r2SCAN+rVV10 predicts that AuFr3Rb2Sb2 [R-3m] has an electron occupation of the 5p subshell per antimony atom of 4.6 and a VBM-referenced center of mass of the occupied Sb 5p partial DOS of -0.80 eV.

r2SCAN gives TlCmW2O8 [C2/c] a per-atom curium 5f orbital population (occupied states) of 7.1, an occupied Cm 5f band center relative to the VBM of -0.45 eV, an electron occupation of the 5d subshell per tungsten atom of 3.1, a VBM-referenced center of mass of the occupied W 5d partial DOS of -4.40 eV, an electron occupation of the 2p subshell per oxygen atom of 4.8 and a VBM-referenced center of mass of the occupied O 2p partial DOS of -2.71 eV.

r2SCAN predicts that Ba2AgAl3Ge4 [P-4m2] has an electron occupation of the 5p subshell per barium atom of 5.9, a centroid of the occupied Ba 5p PDOS (E_F = 0) of -13.95 eV, an electron occupation of the 4d subshell per silver atom of 9.8, a centroid of the occupied Ag 4d PDOS (E_F = 0) of -5.07 eV, an electron occupation of the 3p subshell per aluminum atom of 2.1 and a centroid of the occupied Al 3p PDOS (E_F = 0) of -4.45 eV.

r2SCAN gives BaGeO5Ti [C2/c] an electron occupation of the 5p subshell per barium atom of 5.9, a VBM-referenced center of mass of the occupied Ba 5p partial DOS of -9.68 eV, an electron occupation of the 3d subshell per titanium atom of 1.9, a VBM-referenced center of mass of the occupied Ti 3d partial DOS of -2.73 eV, an electron occupation of the 4s subshell per germanium atom of 0.5 and a VBM-referenced center of mass of the occupied Ge 4s partial DOS of -6.72 eV.

r2SCAN predicts that NiCu6Zn5 [Immm] has an electron occupation of the 3d subshell per nickel atom of 9.1, a centroid of the occupied Ni 3d PDOS (E_F = 0) of -1.45 eV, an electron occupation of the 3d subshell per copper atom of 9.8, a centroid of the occupied Cu 3d PDOS (E_F = 0) of -3.33 eV, an electron occupation of the 3d subshell per zinc atom of 10 and a centroid of the occupied Zn 3d PDOS (E_F = 0) of -7.77 eV.

r2SCAN gives Hf2NiPtCu2Al2 [P-4m2] an electron occupation of the 3d subshell per copper atom of 9.7, a centroid of the occupied Cu 3d PDOS (E_F = 0) of -3.53 eV, an electron occupation of the 3p subshell per aluminum atom of 2.6 and a centroid of the occupied Al 3p PDOS (E_F = 0) of -3.46 eV.

r2SCAN gives YMgRh2Si2 [P-3m1] an electron occupation of the 4d subshell per yttrium atom of 2.1, a centroid of the occupied Y 4d PDOS (E_F = 0) of -2.39 eV, an electron occupation of the 4d subshell per rhodium atom of 8.5, a centroid of the occupied Rh 4d PDOS (E_F = 0) of -3.24 eV, an electron occupation of the 3p subshell per silicon atom of 3.0 and a centroid of the occupied Si 3p PDOS (E_F = 0) of -3.60 eV.

r2SCAN gives Au3Ge4La2Mg [P-4m2] an electron occupation of the 5d subshell per lanthanum atom of 2.1, a centroid of the occupied La 5d PDOS (E_F = 0) of -2.80 eV, an electron occupation of the 4f subshell per lanthanum atom of 0.2, a centroid of the occupied La 4f PDOS (E_F = 0) of -1.82 eV, an electron occupation of the 5d subshell per gold atom of 9.5 and a centroid of the occupied Au 5d PDOS (E_F = 0) of -5.51 eV.

r2SCAN gives Ca5Sn3 [I4/mcm] an electron occupation of the 5s subshell per tin atom of 1.7, a centroid of the occupied Sn 5s PDOS (E_F = 0) of -6.76 eV, an electron occupation of the 5p subshell per tin atom of 4.2 and a centroid of the occupied Sn 5p PDOS (E_F = 0) of -1.34 eV.

r2SCAN gives InIr6La12 [Im-3] an electron occupation of the 5d subshell per lanthanum atom of 2.1, a centroid of the occupied La 5d PDOS (E_F = 0) of -1.89 eV, an electron occupation of the 4f subshell per lanthanum atom of 0.2, a centroid of the occupied La 4f PDOS (E_F = 0) of -1.76 eV, an electron occupation of the 5d subshell per iridium atom of 8.0 and a centroid of the occupied Ir 5d PDOS (E_F = 0) of -2.60 eV.

r2SCAN gives Y4Ir7Ga6 [Im-3m] an electron occupation of the 4d subshell per yttrium atom of 2.1, a centroid of the occupied Y 4d PDOS (E_F = 0) of -3.03 eV, an electron occupation of the 5d subshell per iridium atom of 8.0, a centroid of the occupied Ir 5d PDOS (E_F = 0) of -2.57 eV, an electron occupation of the 4s subshell per gallium atom of 1.2 and a centroid of the occupied Ga 4s PDOS (E_F = 0) of -6.75 eV.

r2SCAN predicts that HfSnSi2O7 [C2] has an electron occupation of the 3p subshell per silicon atom of 0.9, a VBM-referenced center of mass of the occupied Si 3p partial DOS of -5.86 eV, an electron occupation of the 2p subshell per oxygen atom of 5.1 and a VBM-referenced center of mass of the occupied O 2p partial DOS of -4.18 eV.

r2SCAN gives BaPt4Sn4 [P42/n] an electron occupation of the 5p subshell per tin atom of 2.7 and a centroid of the occupied Sn 5p PDOS (E_F = 0) of -3.72 eV.

r2SCAN predicts that AuCFeSc2 [P4/mmm] has an electron occupation of the 2p subshell per carbon atom of 3.6 and a centroid of the occupied C 2p PDOS (E_F = 0) of -3.36 eV.

r2SCAN gives Ag8Rh [I4/mmm] an electron occupation of the 4d subshell per rhodium atom of 8.7, a centroid of the occupied Rh 4d PDOS (E_F = 0) of -1.12 eV, an electron occupation of the 4d subshell per silver atom of 9.9 and a centroid of the occupied Ag 4d PDOS (E_F = 0) of -4.58 eV.

r2SCAN+rVV10 predicts that Br4InKZn [P21/m] has an electron occupation of the 3p subshell per potassium atom of 6.0, a VBM-referenced center of mass of the occupied K 3p partial DOS of -12.74 eV, an electron occupation of the 3d subshell per zinc atom of 10, a VBM-referenced center of mass of the occupied Zn 3d partial DOS of -6.09 eV, an electron occupation of the 5s subshell per indium atom of 2.0 and a VBM-referenced center of mass of the occupied In 5s partial DOS of -2.05 eV.

r2SCAN gives AsNbSi [P4/nmm] an electron occupation of the 4d subshell per niobium atom of 4.4, a centroid of the occupied Nb 4d PDOS (E_F = 0) of -3.08 eV, an electron occupation of the 3p subshell per silicon atom of 2.7, an electron occupation of the 4s subshell per arsenic atom of 1.6, a centroid of the occupied As 4s PDOS (E_F = 0) of -11.47 eV and an electron occupation of the 4p subshell per arsenic atom of 3.4.

r2SCAN predicts that RhSc2Zr [P4/mmm] has an electron occupation of the 3d subshell per scandium atom of 1.8, a centroid of the occupied Sc 3d PDOS (E_F = 0) of -1.88 eV, an electron occupation of the 4d subshell per zirconium atom of 3.2, a centroid of the occupied Zr 4d PDOS (E_F = 0) of -1.06 eV, an electron occupation of the 4d subshell per rhodium atom of 8.4 and a centroid of the occupied Rh 4d PDOS (E_F = 0) of -2.95 eV.

r2SCAN predicts that Au6FePd5 [Immm] has an electron occupation of the 3d subshell per iron atom of 6.4, a centroid of the occupied Fe 3d PDOS (E_F = 0) of -4.07 eV, an electron occupation of the 4d subshell per palladium atom of 9.4, a centroid of the occupied Pd 4d PDOS (E_F = 0) of -2.28 eV, an electron occupation of the 5d subshell per gold atom of 9.7 and a centroid of the occupied Au 5d PDOS (E_F = 0) of -4.36 eV.

r2SCAN gives Ag2La3Zn3 [Cmcm] an electron occupation of the 5d subshell per lanthanum atom of 2.5, a centroid of the occupied La 5d PDOS (E_F = 0) of -1.72 eV, an electron occupation of the 4f subshell per lanthanum atom of 0.2, a centroid of the occupied La 4f PDOS (E_F = 0) of -1.31 eV, an electron occupation of the 4d subshell per silver atom of 9.7 and a centroid of the occupied Ag 4d PDOS (E_F = 0) of -5.26 eV.

r2SCAN+rVV10 gives BiLa3NP [P21/m] an electron occupation of the 5d subshell per lanthanum atom of 1.8, a centroid of the occupied La 5d PDOS (E_F = 0) of -2.47 eV, an electron occupation of the 4f subshell per lanthanum atom of 0.2, a centroid of the occupied La 4f PDOS (E_F = 0) of -1.76 eV, an electron occupation of the 6s subshell per bismuth atom of 1.6 and a centroid of the occupied Bi 6s PDOS (E_F = 0) of -10.09 eV.

r2SCAN+rVV10 predicts that GeSnTe3 [P-31m] has an electron occupation of the 5s subshell per tin atom of 1.7, a centroid of the occupied Sn 5s PDOS (E_F = 0) of -6.51 eV, an electron occupation of the 5p subshell per tin atom of 2.1, an electron occupation of the 4s subshell per germanium atom of 1.4, a centroid of the occupied Ge 4s PDOS (E_F = 0) of -9.73 eV and an electron occupation of the 4p subshell per germanium atom of 2.6.

r2SCAN gives AuLa2Pd3Sn4 [P-4m2] an electron occupation of the 5d subshell per lanthanum atom of 2.1, a centroid of the occupied La 5d PDOS (E_F = 0) of -2.15 eV, an electron occupation of the 4f subshell per lanthanum atom of 0.2, a centroid of the occupied La 4f PDOS (E_F = 0) of -1.63 eV, an electron occupation of the 4d subshell per palladium atom of 9.3 and a centroid of the occupied Pd 4d PDOS (E_F = 0) of -3.36 eV.

r2SCAN gives Ga2GeSe4 [Cccm] an electron occupation of the 4s subshell per gallium atom of 1.0, a VBM-referenced center of mass of the occupied Ga 4s partial DOS of -6.74 eV, an electron occupation of the 4p subshell per gallium atom of 1.7, an electron occupation of the 4s subshell per germanium atom of 2.0, a VBM-referenced center of mass of the occupied Ge 4s partial DOS of -6.94 eV and an electron occupation of the 4p subshell per germanium atom of 1.7.

r2SCAN+rVV10 gives GeO4Pd [C2/m] an electron occupation of the 2p subshell per oxygen atom of 4.8 and a VBM-referenced center of mass of the occupied O 2p partial DOS of -3.10 eV.

r2SCAN gives CuSc3Se [Cmcm] an electron occupation of the 3d subshell per scandium atom of 1.9, a centroid of the occupied Sc 3d PDOS (E_F = 0) of -1.67 eV, an electron occupation of the 3d subshell per copper atom of 9.6, a centroid of the occupied Cu 3d PDOS (E_F = 0) of -3.37 eV, an electron occupation of the 4p subshell per selenium atom of 4.7 and a centroid of the occupied Se 4p PDOS (E_F = 0) of -4.90 eV.

r2SCAN gives CrCsO6Os [P312] an electron occupation of the 5p subshell per cesium atom of 5.9, a VBM-referenced center of mass of the occupied Cs 5p partial DOS of -7.07 eV, an electron occupation of the 3d subshell per chromium atom of 4.0, a VBM-referenced center of mass of the occupied Cr 3d partial DOS of -2.71 eV, an electron occupation of the 5d subshell per osmium atom of 4.8 and a VBM-referenced center of mass of the occupied Os 5d partial DOS of -6.44 eV.

r2SCAN gives BiGeLa2Pd2 [P-6m2] an electron occupation of the 6p subshell per bismuth atom of 3.6 and a centroid of the occupied Bi 6p PDOS (E_F = 0) of -2.46 eV.

r2SCAN gives Ge4La3Ni2Rh2 [Immm] an electron occupation of the 5d subshell per lanthanum atom of 2.0, a centroid of the occupied La 5d PDOS (E_F = 0) of -2.58 eV, an electron occupation of the 4f subshell per lanthanum atom of 0.2, a centroid of the occupied La 4f PDOS (E_F = 0) of -1.70 eV, an electron occupation of the 3d subshell per nickel atom of 8.9 and a centroid of the occupied Ni 3d PDOS (E_F = 0) of -1.96 eV.

r2SCAN predicts that NaBi(SeO4)2 [C2/m] has an electron occupation of the 6s subshell per bismuth atom of 1.9, a VBM-referenced center of mass of the occupied Bi 6s partial DOS of -7.95 eV, an electron occupation of the 6p subshell per bismuth atom of 1.2, a VBM-referenced center of mass of the occupied Bi 6p partial DOS of -4.40 eV, an electron occupation of the 4p subshell per selenium atom of 1.4 and a VBM-referenced center of mass of the occupied Se 4p partial DOS of -5.53 eV.

r2SCAN+rVV10 predicts that Br4F2HfTl2 [C2/m] has an electron occupation of the 6s subshell per thallium atom of 2.0, a VBM-referenced center of mass of the occupied Tl 6s partial DOS of -3.03 eV, an electron occupation of the 6p subshell per thallium atom of 0.5, a VBM-referenced center of mass of the occupied Tl 6p partial DOS of -2.24 eV, an electron occupation of the 5d subshell per hafnium atom of 1.9 and a VBM-referenced center of mass of the occupied Hf 5d partial DOS of -3.16 eV.

r2SCAN gives Ge3Mn2RuSc3 [Amm2] an electron occupation of the 4s subshell per germanium atom of 1.4, a centroid of the occupied Ge 4s PDOS (E_F = 0) of -9.28 eV, an electron occupation of the 4p subshell per germanium atom of 3.4 and a centroid of the occupied Ge 4p PDOS (E_F = 0) of -3.09 eV.